DFT results

[PBEsol] MgLa2BiO6 (R-3, no. 148): length of lattice vector a = 5.900 Å, c-axis length = 13.94 Å, theoretical density = 7.194 g/cm³, nearest-neighbor distance averaged over all atoms = 2.148 Å, minimum first-shell distance around La = 2.346 Å, largest La–ligand distance in the first coordination shell = 2.346 Å
[PBEsol] BeTe (F-43m), -1% uniaxial strain along [111]: length of lattice vector a = 5.596 Å, theoretical density = 5.180 g/cm³, nearest-neighbor distance averaged over all atoms = 2.414 Å, minimum first-shell distance around Te = 2.414 Å, largest Te–ligand distance in the first coordination shell = 2.426 Å, mean strain normal to the load axis = 0.179 %; vs experiment: unstrained BeTe (zincblende, F-43m): a = 5.59 Å, density 5.09 g/cm³ (calculated (X-ray) density)
[PBE] HfZrAs2 (P-6m2, no. 187), substitutional Sn impurity at the As site (Sn_{As}) (next to 6 Zr), 1 of 16 replaced: length of lattice vector a = 3.834 Å, c-axis length = 12.91 Å, average distance from the dopant site to its 6 nearest neighbors = 2.916 Å, relative change in volume per atom = 1.228 %
[PBEsol] Ti2NbMo3 (Cmmm, no. 65), (001) in-plane biaxial strain of +2.4%: length of lattice vector a = 3.244 Å, b-axis length = 4.681 Å, c-axis length = 12.67 Å, theoretical density = 8.227 g/cm³, nearest-neighbor distance averaged over all atoms = 2.646 Å, minimum first-shell distance around Ti = 2.617 Å
[r²SCAN] WMo (C2/m, no. 12): length of lattice vector a = 9.992 Å, b-axis length = 3.157 Å, c-axis length = 8.948 Å
[PBEsol] VSe (vanadium(II) selenide) (Cmcm, no. 63): length of lattice vector a = 3.785 Å, b-axis length = 5.970 Å, c-axis length = 5.942 Å, theoretical density = 6.426 g/cm³, nearest-neighbor distance averaged over all atoms = 2.555 Å, minimum first-shell distance around V = 2.555 Å
[PBE+D3(BJ)] InGa3Te2Se2 (P3m1, no. 156): length of lattice vector a = 4.006 Å, c-axis length = 16.26 Å
[PBE] NaAg2 (Fd-3m, no. 227), substitutional Ti impurity at the Na site (Ti_{Na}), 1 of 8 replaced: length of lattice vector a = 7.970 Å, average distance from the dopant site to its 16 nearest neighbors = 3.286 Å, relative change in volume per atom = -1.809 %
[r²SCAN] B2NAs (P-4m2): length of lattice vector a = 2.990 Å, c-axis length = 4.280 Å, theoretical density = 4.795 g/cm³, nearest-neighbor distance averaged over all atoms = 1.783 Å, minimum first-shell distance around N = 1.719 Å, largest N–ligand distance in the first coordination shell = 1.719 Å
[PBEsol] RuO2 (P42/mnm), at 6 GPa: length of lattice vector a = 4.428 Å, c-axis length = 3.081 Å, theoretical density = 7.315 g/cm³, nearest-neighbor distance averaged over all atoms = 1.917 Å, minimum first-shell distance around O = 1.917 Å, largest O–ligand distance in the first coordination shell = 1.961 Å; vs experiment: RuO2 (tetragonal, P42/mnm) at ambient pressure: a = 4.51, c = 3.11 Å, density 7.05 g/cm³ (298 K)
[PBEsol] chalcopyrite copper aluminium ditelluride: length of lattice vector a = 5.998 Å, c-axis length = 11.95 Å, theoretical density = 5.343 g/cm³, nearest-neighbor distance averaged over all atoms = 2.573 Å, shortest interatomic distance = 2.551 Å; vs experiment: a = 5.976, c = 11.8 Å (chalcopyrite, 298 K), density 5.5 g/cm³ (chalcopyrite)
[PBE+U] RbNa2FeF5 (P4/mbm, no. 127): length of lattice vector a = 6.857 Å, c-axis length = 6.047 Å
[PBEsol] hexagonal molybdenum monophosphide, 2 GPa: length of lattice vector a = 3.196 Å, c-axis length = 3.168 Å, theoretical density = 7.522 g/cm³, nearest-neighbor distance averaged over all atoms = 2.432 Å, minimum first-shell distance around Mo = 2.432 Å, largest Mo–ligand distance in the first coordination shell = 2.432 Å; vs experiment: MoP (P-6m2) at ambient pressure: density 7.34 g/cm³; MoP (WC type, hexagonal, P-6m2) at ambient pressure: a = 3.23, c = 3.207 Å
[PBEsol] rock-salt ZrN (Fm-3m): length of lattice vector a = 4.552 Å, theoretical density = 7.410 g/cm³, nearest-neighbor distance averaged over all atoms = 2.276 Å, minimum first-shell distance around Zr = 2.276 Å, largest Zr–ligand distance in the first coordination shell = 2.276 Å; vs experiment: a = 4.577 Å (fcc), density 7.32 g/cm³ (cubic, 293 K)
[r²SCAN] Sn (P63/mmc), P substituting for Sn (site 1 of 2), 12.5% P: length of lattice vector a = 4.621 Å, c-axis length = 14.45 Å, average distance from the dopant site to its 4 nearest neighbors = 2.673 Å, relative change in volume per atom = -5.613 %
[PBE] SiO2 (silicon(IV) oxide), (001) thin film, slab thickness of about 8 Å: length of lattice vector a = 4.236 Å, nearest-neighbor distance averaged over all atoms = 1.703 Å, thickness between the outermost atoms = 7.006 Å
[PBE] LaY3P4 (I4/mmm, no. 139): length of lattice vector a = 5.777 Å, c-axis length = 11.52 Å, theoretical density = 4.573 g/cm³, nearest-neighbor distance averaged over all atoms = 2.858 Å, shortest interatomic distance = 2.819 Å